tetragonal Mn₂Fe₃Pt₂Ni₃ in P4/mmm | DFT (LDA) (remark: doubtful) | net magnetic moment μ: 0.36 μ_B/atom
RbNa2TlI4 in P2/m | r2SCAN shifted to the HSE06 gap + spin-orbit coupling | direct absorption edge (α = 1 μm⁻¹): 3.63 eV | theoretical offset of the absorption onset above the band gap: 0.15 eV | direct absorption edge (α = 10 μm⁻¹): 3.87 eV | α at 589 nm (direct transitions only): 0.00 per μm | ideal PCE at 0.5 μm absorber thickness (direct transitions only): 0.7 %
cubic Ti₆RhPd in Pm3̄ | DFT-r2SCAN | E_form: -0.39 eV/atom
monoclinic SrSnP in P2₁/m | PBEsol+D3(BJ) (remark: doubtful) | near-Fermi-level density of states (DOS, window half-width ≈ 0.4 eV): 0.388 states/eV per atom
orthorhombic Ca₂Pd₃Sn₅ in Cmc2₁ | DFT-r2SCAN | worst-axis ρ_0λ: 58.6 ×10⁻¹⁶ Ω m²
tetragonal ordered In₀.₅Ga₀.₅O in I4̄m2 | DFT-r2SCAN | average volume per atom: 15.4 Å^3/atom
cubic ordered Hf₀.₅Zr₀.₅Rh₂ in F4̄3m | DFT-r2SCAN | lowest q = 0 optical phonon frequency ν_opt (minus sign if imaginary): -96.80 cm⁻¹
trigonal NbSi₇C₈ in P3m1 | GFN1-xTB (tight binding) | average volume per atom: 11.6 Å^3/atom